Calculated properties

We ran r2SCAN+rVV10 on monoclinic C4H4MnN8O2 in P21/c and found that its energy above hull is 520 meV/atom, its cohesive energy is 4.57 eV/atom and its density is 2.11 g/cm³. We ran r²SCAN on Ni9Sn2S2 in I-4m2 and found that its states at Fermi level with spin-orbit coupling is 0.54 per eV per atom. We ran r²SCAN on monoclinic BiSbWO6 in Cm and found that its computed band gap is 1.7 eV. When Be-for-Ga substitution at the HfN(111)/GaN(0001) interface (2.85·10¹⁴ at./cm²) is calculated with HSE (remark: another sort of site lies lower; the reference site may not be converged; a lone dopant may differ; an idealized interface; the same calculation in r2SCAN failed its lab check on Si and Ge), the segregation energy (from the interior of GaN) is -1.53 eV.